Computed values

r2SCAN + SOC predicts that CuNBr (P21/c) has a r2SCAN-calculated gap including spin-orbit effects of 2.38 eV.

r2SCAN gives orthorhombic Ti2SiGe (#47) a cell volume per atom of 15.3 Å³ per atom.

r2SCAN gives hexagonal CsBr (caesium bromide) (#194) a wavenumber of the lowest-lying optical phonon at the Brillouin zone centre (negative if imaginary) of 41.12 cm⁻¹.

r2SCAN gives Ba7Ca (Fm-3m) a cohesive energy of 2.01 eV atom⁻¹ and a crystal density of 3.26 g/cm3.

r2SCAN shifted to the HSE06 gap predicts that tetragonal ZnMg30CaO32 (#123) has a long-wavelength refractive index of 1.70, an electronic dielectric constant of 2.90, a RI at 589 nm of 1.72, a double refraction at long wavelengths of 0.001, a birefringence (λ = 589 nm) of 0.001 and a reciprocal dispersive power of 65.

r2SCAN predicts that Pd3Cu3Au2 (Cmmm) (-1% biaxial strain in the (001) plane) has a DOS within ~0.2 eV of E_F of 0.394 states/eV per atom, a total energy per atom referenced to zero strain of 1.362 meV/atom and an average in-plane stress (tensile positive) of -1.615 GPa.

r2SCAN predicts that tetragonal AlPtMg2Ba (#123) has an absolute value of the nuclear quadrupole coupling constant of magnesium of 21.9 MHz, a Mg NQR frequency ν_NQR (highest line) of 6.53 MHz, a V_zz(Al) of -6.87 ×10²¹ V/m², an Al-site field-gradient asymmetry parameter of 0.00, an absolute value of the nuclear quadrupole coupling constant of aluminum of 24.4 MHz and an Al NQR frequency ν_NQR (highest line) of 7.31 MHz.

r2SCAN+rVV10+SOC gives orthorhombic MoTaB (#63) a cell volume per atom of 12.7 Å³ per atom.